{"formula": "ordered HfS0.2Se1.8", "sg": "Cm", "case": "ultrathin sheet, layer count 1", "xc": "r²SCAN+D3(BJ)", "cleavage energy Ecl [J m-2]": 0.34}
{"formula": "AlTa3N4", "sg": "Pm-3m", "xc": "r²SCAN", "remark": "has imaginary modes; without LO-TO splitting", "highest Γ-point phonon frequency [cm-1]": 505}
{"formula": "MgRuF6", "sg": "P-31c", "xc": "r²SCAN", "formation energy per atom [eV per atom]": -2.67}
{"formula": "Pt3Ga2S2", "sg": "R-3m", "xc": "r²SCAN", "5d-projected local density of states at the Fermi level per eV per platinum atom": 0.33, "4s-projected local density of states at the Fermi level per eV per gallium atom": 0.18, "4p-projected local density of states at the Fermi level per eV per gallium atom": 0.14, "3p-projected local density of states at the Fermi level per eV per sulfur atom": 0.24}
{"formula": "Zr2HfGeO8", "sg": "P-1", "case": "superlattice, 2/2 stacking", "xc": "DD-RSH-CAM", "calculated Eg [eV]": 6.88}
{"formula": "Na5GdMo4O16", "sg": "I41/a", "xc": "r²SCAN", "depth of the other spin channel's band edge below the valence band maximum [eV]": 0.02, "spin splitting between the conduction band edges [eV]": 0.01}
{"formula": "Ca6Ni3Pd2Rh", "sg": "Immm", "xc": "BLYP", "remark": "doubtful: it includes the strain energy of another functional's geometry", "formation energy per atom [eV per atom]": -0.45}
{"formula": "YZn3P3", "sg": "P63/mmc", "xc": "r²SCAN with spin–orbit coupling", "valence-band spin splitting [meV]": 0.00, "k-linear spin-splitting coefficient of the valence band [eV Å]": 0.00, "spin splitting ΔCB [meV]": 0.00, "coefficient α of the linear-in-k spin splitting in the conduction band [eV Å]": 0.00}